Computed values

formula & symmetry & case & functional & result \\
\hline
Cu2Ga3NiZr3 & P-62m & - & PET-OMat-S (machine-learned potential) & lowest optical phonon at the zone centre (negative if imaginary) 125.1 cm⁻¹ \\
InGa4Sb5 & R3m & at 1.5 GPa & PET-OMAD-S (machine-learned potential) & lowest optical phonon at the zone centre (negative if imaginary) 25.53 cm⁻¹ \\
ordered Ba0.5Sr0.5WO4 & I-4 & - & DFT (PBEsol) & lowest optical phonon at the zone centre (negative if imaginary) 62.49 cm⁻¹; mean electronic relative permittivity 3.585; long-wavelength refractive index (mean over directions) 1.893; birefringence (extraordinary less ordinary index) 0.007 \\
ordered Si0.5Ge0.5 & P21 & -3% strain along [100], no Poisson relaxation & DFT (PBEsol) & lowest optical phonon at the zone centre (negative if imaginary) 60.88 cm⁻¹; mean electronic relative permittivity 29.37; long-wavelength refractive index (mean over directions) 5.420 \\
CGa2Ta4 & Pbam & - & DFT (PBEsol) & lowest optical phonon at the zone centre (negative if imaginary) 74.00 cm⁻¹ \\
Ba4BiO8Ta & Cmmm & - & r2SCAN meta-GGA & lowest optical phonon at the zone centre (negative if imaginary) -94.96 cm⁻¹; mean electronic relative permittivity 4.544; long-wavelength refractive index (mean over directions) 2.132 \\
Ca3SnF2 & Cmcm & - & HSE06 hybrid DFT & lowest optical phonon at the zone centre (negative if imaginary) 50.06 cm⁻¹ \\
Cd5Cu & P4/mmm & - & DFT (PBEsol) & lowest optical phonon at the zone centre (negative if imaginary) 28.31 cm⁻¹ \\